According to PET-OMAD-S (machine-learned potential), Li3PO4 in Pnma has a unit-cell volume (32 atoms) of 314.9 Å³ and a volume per atom of 9.840 Å³.

According to r²SCAN, Ni2Ce3Si8 in Cmmm has a unit-cell volume (Z = 2) of 454.0 Å³.

At the r²SCAN level, fluorite-type SrCl2 shows a unit-cell volume of 342.2 Å³, a number of formula units Z of 4 and a volume per atom of 28.52 Å³.

At the GGA-PBEsol level, In4Sr in I4/mmm shows a unit-cell volume (Z = 2) of 284.8 Å³ and a volume per atom of 28.48 Å³.

According to r²SCAN, Ta26SmC27 in Cm has a unit-cell volume of 1239 Å³ and a number of formula units Z of 2.

At the LDA level, zincblende MgS shows a unit-cell volume (8 atoms) of 179.5 Å³.

At the r2SCAN+D3(BJ) level, BaSrTe2 in P4/mmm shows a unit-cell volume of 161.2 Å³ and a number of atoms in the cell of 4.

At the rev-vdW-DF2 level, Pb2IrLa in Cmcm shows a unit-cell volume of 444.2 Å³, a number of atoms in the cell of 16 and a volume per atom of 27.76 Å³.

According to r²SCAN, MgPb4S5 in I4 has a unit-cell volume of 503.2 Å³ and a number of atoms in the cell of 20.

At the r2SCAN+rVV10 level, InSc3O6 in R-3 shows a unit-cell volume (hexagonal axes) of 731.4 Å³ and a number of atoms in the cell of 60.

According to r²SCAN, Mo2GaC MAX phase in P63/mmc has a unit-cell volume (8 atoms) of 106.2 Å³.

At the r²SCAN level, Ga2NP in P3m1 shows a unit-cell volume of 124.5 Å³ and a number of formula units Z of 2.

At the GGA-PBE level, Ga2In6Te7S in Amm2 shows a unit-cell volume of 1015 Å³ and a number of atoms in the cell of 32.

According to MACE-MPA-0 (machine-learned potential), Cu2Ni in C2/m has a unit-cell volume of 139.3 Å³ and a number of formula units Z of 4.

According to GGA-PBE, Al3Mn2Si in C2 has a unit-cell volume (Z = 2) of 153.6 Å³ and a volume per atom of 12.80 Å³.

According to r²SCAN, Y2RhIn3 in Pmm2 has a unit-cell volume of 143.5 Å³ and a number of formula units Z of 1.

According to r2SCAN+U, Ga2MnLiO5 in C2/m has a unit-cell volume of 367.6 Å³, a number of atoms in the cell of 36 and a volume per atom of 10.21 Å³.

At the GGA-PBEsol level, SrN6 in Fddd shows a unit-cell volume (56 atoms) of 820.8 Å³ and a volume per atom of 14.66 Å³.

At the r²SCAN level, AlBe4Co in F-43m shows a unit-cell volume of 209.0 Å³ and a number of atoms in the cell of 24.

At the r²SCAN level, delafossite NbCuN2 shows a unit-cell volume (hexagonal axes) of 148.6 Å³ and a number of formula units Z of 3.

At the r²SCAN level, Ga2Ni4Y2Sr in C2/m shows a unit-cell volume (18 atoms) of 333.9 Å³.

According to GGA-PBEsol, RuMgO3 in R-3 has a unit-cell volume (hexagonal axes) of 307.5 Å³ and a number of formula units Z of 6.

At the r2SCAN+D4 level, ZnAs2Cl2 in R-3m shows a unit-cell volume (hexagonal axes) of 356.6 Å³ and a number of atoms in the cell of 15.

According to vdW-DF3-opt1, Cs4BeAs2 in R-3m has a unit-cell volume (hexagonal axes) of 857.2 Å³ and a number of formula units Z of 3.